DFT results

With r2SCAN+rVV10, we obtain for Cs2 Np1 O4 (space group I4/mmm, #139) a volume of the unit cell (Z = 2) of 278.9 Å³ and a volume per atom of 19.92 Å³.

Calculations on Mo3W2Al (space group P4/mmm) with WC yield a volume of the unit cell (6 atoms) of 93.22 Å³ and a volume per atom of 15.54 Å³.